r²SCAN+rVV10 predicts that Na6Ge2Se7 [#15] has a unit cell volume (60 atoms) of 1549 Å³.